Calculated properties

| Crystal | Space group | Method | Remark | Result |
|---|---|---|---|---|
| HfMoWO₉ | #99 | HISS | another spin order may be lower | total spin moment 2.00 μB per formula unit |
| Tl₂CdGeTe₄ | #121 | r²SCAN+rVV10 | - | magnetic moment 0.00 μB per formula unit |